Calculated properties

Formula, Space group, Method, Remark, Result
C4HN5, "P2_1/c, monoclinic", rVV10, -, unit cell volume (Z = 4) 489.4 Å³
AlSiTe3, "P-31m, trigonal", optB86b-vdW, -, unit cell volume 290.6 Å³; number of atoms in the cell 10
Ge2Sb2S5, "P-3m1, trigonal", r2SCAN+rVV10, -, unit cell volume (Z = 1) 205.4 Å³; volume per atom 22.82 Å³
TaWCo6, "P4/mmm, tetragonal", PET-OMat-S (machine-learned potential), -, unit cell volume (8 atoms) 94.46 Å³; volume per atom 11.81 Å³
PbNd2Si2Se8, "Cc, monoclinic", r2SCAN+rVV10, -, unit cell volume (52 atoms) 1391 Å³
KAlTe2, "I4/mcm, tetragonal", r2SCAN, -, unit cell volume (16 atoms) 524.1 Å³; volume per atom 32.76 Å³
La6Sn2BiSe3, C2/m, r2SCAN+rVV10, -, unit cell volume (24 atoms) 770.4 Å³; volume per atom 32.10 Å³
VCd2Ge, P4/mmm, r2SCAN, doubtful, unit cell volume (4 atoms) 74.04 Å³; volume per atom 18.51 Å³
Zr2Pt2S3Se5, "Pm, monoclinic", rev-vdW-DF2, -, unit cell volume 264.8 Å³; number of formula units Z 1
SrLaAg2Sb2, "P-3m1, trigonal", r2SCAN+SOC, -, unit cell volume 167.5 Å³; number of atoms in the cell 6; volume per atom 27.92 Å³
CoRu2Al2, "Imm2, orthorhombic", PBEsol, -, unit cell volume (10 atoms) 129.5 Å³; volume per atom 12.95 Å³
V2Pt3Zn, "P4/mmm, tetragonal", HSE06, -, unit cell volume 83.80 Å³; number of formula units Z 1; volume per atom 13.97 Å³
Al3BP4, "R3m, rhombohedral", HSE06, -, unit cell volume (hexagonal axes) 439.3 Å³; number of formula units Z 3
BeZnSi2As4, "I-42m, tetragonal", r2SCAN, -, unit cell volume (16 atoms) 321.6 Å³
CsLiSO4 (lithium caesium sulphate), "F-43m, cubic", PBEsol, -, unit cell volume (Z = 4) 474.6 Å³
wurtzite CdTe, P63mc, CHGNet 0.3.0 (machine-learned potential), -, unit cell volume 146.2 Å³; number of formula units Z 2
GaBiS2, "P-1, triclinic", PBEsol, -, unit cell volume (Z = 2) 177.6 Å³
GdLuO3, "Pnma, orthorhombic", r2SCAN, -, unit cell volume (20 atoms) 253.6 Å³; volume per atom 12.68 Å³
V3AuN, "Cmmm, orthorhombic", r2SCAN, -, unit cell volume 254.0 Å³; number of atoms in the cell 20; volume per atom 12.70 Å³
ZrPd5In4, "P4/mmm, tetragonal", r2SCAN, -, unit cell volume 178.3 Å³; number of formula units Z 1
BaMn3O4, P63mc, r2SCAN+U, -, unit cell volume 250.6 Å³; number of atoms in the cell 16
La3BiO2S4, "P2_1/m, monoclinic", r2SCAN+rVV10, -, unit cell volume (20 atoms) 475.4 Å³
SrPdTe, "I4_1md, tetragonal", r2SCAN, -, unit cell volume 327.2 Å³; number of formula units Z 4; volume per atom 27.27 Å³
CaB3N, "P2_1/c, monoclinic", r2SCAN, -, unit cell volume 203.0 Å³; number of formula units Z 4